ordered Ge₀.₂₅Si₀.₇₅ (P4̄m2), +0.8% uniaxial strain along [100]; HSE06 hybrid DFT; calculated band gap Eg 1.01 eV